InTeI in P2_1/c | r2SCAN+rVV10 | percent change in lattice parameter a per 1% change in volume: 0.75 | per cent change in b-axis length for a unit-cell volume change of 1 per cent: 0.16 | relative change in cell parameter c (%) for a relative volume change of 1%: 0.07